Calculated properties

In the lab, unstrained CdS (hawleyite, F-43m) shows a refractive index of 2.5 (at 589 nm). In the lab, unstrained CdS (zincblende, F-43m) shows an electronic permittivity of 5.27. r²SCAN gives cubic cadmium monosulfide (space group F-43m) (+1.6% axial strain in the [111] direction) a mean electronic relative permittivity of 5.507 and a long-wavelength refractive index (mean over directions) of 2.347. HSE06 with spin–orbit coupling predicts that electrons in As2Te2S (space group R-3m) has a highest power factor over relaxation time (300 K) of 17 ×10¹⁰ W/(m K² s). r²SCAN predicts that La4Cu6MgS10 (space group P-1) has a computed least direct gap of 2.01 eV. r²SCAN predicts that Ni5Pt2Cu2 (space group C2/m) has a resistivity times mean free path along worst axis of 12.1 ×10⁻¹⁶ Ω m² and a spin polarisation of current of 61 %. r2SCANh gives K4Ca4AsP3 (space group I4mm) (remark: doubtful: it includes the strain energy of another functional's geometry) an energy of mixing from KCaAs and KCaP in the P4/nmm structure of 0.694 meV/atom. r²SCAN gives HfRuPtGa (space group I-4m2) a quadrupole coupling size (Ru) of 45.1 MHz, a highest NQR line (Ru) of 13.5 MHz, a field gradient Vzz (Ga) of 1.01 ×10²¹ V/m², a field gradient's asymmetry (Ga) of 0.00, a quadrupole coupling size (Ga) of 4.16 MHz and a highest NQR line (Ga) of 2.08 MHz. LDA predicts that La2AlPb (space group Amm2) has a computed band gap of 0.0 eV. r2SCAN+rVV10 gives C11H12N4S2 (space group P-1) an electron density of states mass of 4.2 m_e, an effective density of conduction states at 300 K of 2.2e+20 per cm³, a distance to the next conduction band of 0.36 eV, a hole mass of 3.0 m_e, a hole density of states mass of 5.1 m_e and an effective density of valence states at 300 K of 2.9e+20 per cm³. r²SCAN predicts that HfTe (space group Pnma) has a states at the Fermi level of 0.33 per eV per atom. r2SCAN+U+rVV10 predicts that NH4CrF4 (space group P42/mbc) has a net magnetic moment of 0.0 μB per atom. r2SCAN+U gives Mg12Ni3O16 (space group I4/mmm) a bulk modulus of 163 GPa. r2SCAN+U gives NiCoGaO4 (space group P4122) (temp. 300 K) a lattice thermal conductivity (a) of 48 W/(m K), a lattice thermal conductivity (b) of 48 W/(m K) and a lattice thermal conductivity (c) of 48 W/(m K). r²SCAN gives CsTa(AsO4)2 (space group C2/m) a computed band gap of 3.7 eV. r²SCAN gives WRu3(010) (space group Pmmn) (half a plane of Ru termination above WRu) a surface energy of 3.3 J/m². r²SCAN predicts that CaY2In2 (space group P4/mbm) has a log moment slope with log volume of -0.28 and a hydrostatic bulk modulus of 51.2 GPa. In the lab, La2O3 (P-3m1) shows a density of 6.51 g/cm³ (theoretical full density) and a cohesive energy of 7.04 eV per atom. r2SCAN+rVV10 gives A-type lanthanum sesquioxide a density of 6.66 g/cm³, an energy above competing phases of -453 meV/atom and a cohesive energy of 7.14 eV/atom. r²SCAN predicts that Y3HfRh4 (space group P4/mmm) has a bulk modulus of 131 GPa. r²SCAN gives Ta3B4 (space group Immm) an electron phonon coupling lambda of 0.37, a three lowest branches share of lambda of 25 %, a superconducting temperature of 0.30 K, a superconducting temperature anisotropic of 0.36 K, a superconducting temperature by McMillan's formula of 0.37 K and a superconducting temperature by Allen and Dynes formula of 0.37 K. r²SCAN gives the (10-10) surface of ScGaO3 (space group P63cm) (ending in O over ScGaO, O and ScGaO3) an outer atoms move out from slab middle (O) of -0.01 Å. r2SCAN+DMFT at 600 K with a fixed double counting, paramagnetic gives NbVN2 (space group P63/mmc) (double counting: fixed, bands: r2scan, kelvin: 600) a paramagnet's gap by DMFT of 0.0 eV and a paramagnet's largest lasting local moment along one axis by DMFT of 0.93 μB. r²SCAN gives BaPb2V6O18 (space group C2) (under +4.5% shear between [001] and [010]) a lowest optical phonon at the zone centre (negative if imaginary) of 29.94 cm⁻¹. r2SCAN+rVV10 gives Pd2Te3 (space group Pmmn) a hole mass (along a) of 0.35 m_e, a hole mass (along b) of 0.53 m_e and a hole mass (along c) of 0.77 m_e. r²SCAN gives BaZnAsF (space group P4/nmm) a field gradient Vzz (F) of 0.86 ×10²¹ V/m² and a field gradient's asymmetry (F) of 0.00. GGA-PBEsol gives C38-type manganese aluminum germanide(100) (film thickness 9.6 Å) a surface energy of 1.6 J/m².